DFT results

We ran r²SCAN on rhombohedral Sr2Rh5B2 (space group R-3m) and found that its cell volume (hexagonal axes) is 846.2 Å³ and its number of atoms in the cell is 54.
We ran r²SCAN on rhombohedral Ti2CN (space group R-3m) and found that its cell volume (hexagonal axes) is 117.5 Å³ and its number of formula units Z is 3.
When tetragonal Ca2PdInN (space group P4/mmm) is calculated with mBEEF, the cell volume (5 atoms) is 101.8 Å³.
When tetragonal Ga4AlN5 (space group I-4m2) is calculated with GGA-PBE, the cell volume (20 atoms) is 230.7 Å³.
When tetragonal FeGa2S4 (iron thiogallate) (space group P-42m) is calculated with GGA-PBEsol (remark: not the ground state), the cell volume (Z = 1) is 140.9 Å³ and the volume per atom is 20.12 Å³.
When tetragonal Sr2CuFeO3Se (space group P4/nmm) is calculated with PET-OMat-S (machine-learned potential), the cell volume is 255.4 Å³ and the number of formula units Z is 2.
We ran r²SCAN on tetragonal Zr6IrAu (space group I4/mmm) and found that its cell volume is 333.4 Å³ and its number of atoms in the cell is 16.
When orthorhombic Ca2Zr2S3O3 (space group Fmm2) is calculated with r²SCAN, the cell volume (40 atoms) is 721.1 Å³ and the volume per atom is 18.03 Å³.
When CsRb3Cd2Sn2Te8 (space group P222) is calculated with HSE, the cell volume is 617.6 Å³, the number of formula units Z is 1 and the volume per atom is 38.60 Å³.
We ran GGA-PBE on orthorhombic NiCu7 (space group Cmmm) and found that its cell volume (16 atoms) is 187.3 Å³.
When monoclinic Ca3Au2O4 (space group C2/m) is calculated with r²SCAN, the cell volume is 275.0 Å³ and the number of formula units Z is 2.
We ran r2SCAN+rVV10 on LiFePO4 (space group Pnma) and found that its cell volume is 284.2 Å³ and its number of formula units Z is 4.
We ran BEEF-vdW on monoclinic HfWS4 (space group C2/m) and found that its cell volume (Z = 2) is 259.3 Å³.
We ran PET-OMAD-S (machine-learned potential) on monoclinic Ba5SrS2Se4 (space group C2/m) and found that its cell volume (Z = 2) is 798.9 Å³.
We ran r²SCAN on BaO (space group R3c) and found that its cell volume (hexagonal axes) is 1051 Å³, its number of formula units Z is 24 and its volume per atom is 21.89 Å³.
When Th4Ru7Sb6 (space group Im-3m) is calculated with r2SCAN+rVV10, the cell volume is 692.2 Å³, the number of atoms in the cell is 34 and the volume per atom is 20.36 Å³.